{"formula": "Ag₂OF", "sg": "P6̄m2", "xc": "r2SCAN", "unit cell volume (Z = 1) [Å³]": 57.08}
{"formula": "Ti3Po2O10", "sg": "P-1", "xc": "HSE06", "unit cell volume (60 atoms) [Å³]": 706.2, "volume per atom [Å³]": 11.77}
{"formula": "KLaZr2O6", "sg": "Fm-3m", "xc": "MACE-MPA-0 (machine-learned potential)", "unit cell volume (40 atoms) [Å³]": 581.1}
{"formula": "ZrAu₂Zn", "sg": "P4/mmm", "xc": "MACE-MPA-0 (machine-learned potential)", "unit cell volume (4 atoms) [Å³]": 71.96}
{"formula": "Na₂AuCuSe₂", "sg": "C2/m", "xc": "SevenNet-0 (machine-learned potential)", "unit cell volume [Å³]": 312.9, "number of formula units Z": 2, "volume per atom [Å³]": 26.07}
{"formula": "Cd7ZnSeTe7", "sg": "R3m", "xc": "PBEsol", "unit cell volume (hexagonal axes) [Å³]": 1567, "number of formula units Z": 3}
{"formula": "YGaAlN₃", "sg": "Cm", "xc": "PET-OMat-S (machine-learned potential)", "unit cell volume [Å³]": 313.6, "number of atoms in the cell": 24}
{"formula": "CrBe₃", "sg": "Pm3̄m", "xc": "r2SCAN", "unit cell volume [Å³]": 34.76, "number of atoms in the cell": 4, "volume per atom [Å³]": 8.690}
{"formula": "potassium tantalate", "sg": "Fd3̄m", "xc": "PBEsol", "unit cell volume [Å³]": 1183, "number of formula units Z": 16}
{"formula": "wurtzite indium antimonide", "sg": "P6₃mc", "xc": "WC", "unit cell volume [Å³]": 140.8, "number of atoms in the cell": 4, "volume per atom [Å³]": 35.19}
{"formula": "CaMgCoF₆", "sg": "P3̄1c", "xc": "r2SCAN+U", "unit cell volume (18 atoms) [Å³]": 230.0}
{"formula": "BaPdSi₂", "sg": "R3̄m", "xc": "LDA", "unit cell volume (hexagonal axes, Z = 3) [Å³]": 257.4}